DFT results

Compound, Symmetry, System, Theory, Softest optical mode frequency at q = 0 (negative if unstable) [cm^-1]
NbNi3, Pm-3n, -, PET-OMAD-S (machine-learned potential), 80.48
BeCd3Se2Te2, Pmm2, on the lattice of BeMg3Se2Te2, SevenNet-l3i5 (machine-learned potential), 16.45
Be3MgSeTe3, No. 160, "under uniaxial strain of -2.4% in the [0001] direction, other dimensions fixed", r2SCAN, 36.68
NiSnP, No. 216, -, PBEsol, 144.6
MgZn5CdSe7, No. 8, -, MACE-MPA-0 (machine-learned potential), 32.26
Nb7V, No. 139, -, GFN1-xTB (tight binding), 90.19
CuPO2, No. 122, same cell size and shape as CuBO2, r2SCAN, -855.6
ordered Sn0.25Si0.25Ge0.5, No. 6, +1% uniaxial deformation along [010], PET-OMAD-S (machine-learned potential), 34.89